Simulation summary

crystal	space group	case	theory	remark	result
ScW2B4	Immm	-	DFT (LDA)	-	formation energy -0.71 eV per atom
TiRuAs	No. 62	-	DFT-r2SCAN	-	absorption of a small sphere in water (400 to 700 nm) 12 μm²/μm³; absorption of a small sphere in water (700 to 1350 nm) 3.4 μm²/μm³
Zr6GaP2	P-62m	-	SevenNet-0 (machine-learned potential)	without LO-TO splitting	highest zone-center phonon frequency 298 cm⁻¹
Li₁₁CoGa₄	No. 215	-	DFT-r2SCAN	-	calculated band gap 0.00 eV
Ba₂SrSc₂O₆	No. 139	T/K = 600	DFT-r2SCAN	-	frequency below which heat is carried in 100 nm grains (50%) 87 cm-1; frequency below which heat is carried in 100 nm grains (90%) 372 cm-1
CaAuZn	No. 44	-	DFT-r2SCAN	-	volume 21.4 Å³ per atom
C₁₇H₁₅N₇O	No. 2	-	r2SCAN+rVV10	-	hole mass (at 10° from [1−11]) 1.7 m_e; hole mass (at 18° from the normal to the ac plane) 12 m_e
LaYMn₄Ge₄	No. 123	-	DFT-r2SCAN	-	electrons per atom (filled shells, Mn 3d) 5.6; band centre from the Fermi level (filled shells, Mn 3d) -3.21 eV; electrons per atom (filled shells, Ge 4s) 1.4; band centre from the Fermi level (filled shells, Ge 4s) -9.22 eV; electrons per atom (filled shells, Ge 4p) 3.3; band centre from the Fermi level (filled shells, Ge 4p) -3.19 eV
Y₂Pd₃AuSi₄	No. 115	-	DFT-r2SCAN	-	unscreened plasma energy of free electrons 5.27 eV; least unscreened plasma energy over polarisations 4.65 eV; lowest plasmon 15.52 eV; plasmonic quality −ε1/ε2 at 633 nm 0.28; sunlight absorbed by an opaque piece 41 %; daylight through a 10 nm film 39 %
C10H14MnO9	P-1	-	r2SCAN+rVV10	-	mean Bader basin volume (Mn) 10.0 Å³; mean Bader basin volume (H) 4.3 Å³; mean Bader basin volume (C) 8.3 Å³; mean Bader basin volume (O) 15.3 Å³
TaNb₂Ir₃	No. 123	-	DFT-r2SCAN	-	colour CIELAB (L*) 79; colour CIELAB (a*) -3; colour CIELAB (b*) -5; colour CIELAB (C*) 5
Hf₂GeSb	No. 63	-	DFT-r2SCAN	-	bulk modulus 103 GPa
AgMgGaSe₃	No. 8	-	HSE06 with spin–orbit coupling	-	undoped conductivity over relaxation time (900 K) 0.0023 ×10¹⁸ per Ω m s
YIn₃S₆	No. 11	-	r2SCAN shifted to the HSE06 gap	-	calculated onset above band gap 0.32 eV; onset of direct absorption at 10 per μm 3.00 eV; direct absorption at 589 nm 0.00 per μm; efficiency of an ideal solar cell 0.5 μm thick by direct absorption 14.4 %
BaAg2SnSe4	Ama2	-	r2SCAN+rVV10	-	distance to the next valence band 0.38 eV
PbCd₅Se₆	No. 146	-	DFT-HSE06	-	lattice constant a 7.726 Å; lattice constant c 21.28 Å; density 5.629 g/cm³; mean distance to the nearest neighbour 2.673 Å